Simulation summary

crystal & symmetry & system & theory & frequency at 50% cumulative lattice thermal conductivity for 100 nm grains [cm⁻¹] & frequency at 90% cumulative lattice thermal conductivity for 100 nm grains [cm⁻¹] \\
\hline
SnVO4 & I41md & at 300 K & r²SCAN+U & 124 & 313 \\